First-principles data

Q: What does r²SCAN+rVV10 give for C₁₈H₁₆N₂PtS₂ [Cc, monoclinic]?
A: The carbon 2p occupation number per atom is 2.8, the carbon 2p band centre (filled states only, valence band top at zero) is -5.35 eV, the sulfur 3p occupation number per atom is 4.3 and the sulfur 3p band centre (filled states only, valence band top at zero) is -2.69 eV.

Task: estimate the r²SCAN with HSE06 band edges result for antisite Ta on the Na sublattice (TaNa) in natrotantite (Na₂Ta₄O₁₁) (at the defect's most favorable μ limit) (remark: further charges may be stable).
Answer: defect formation energy at mid-gap -3.15 eV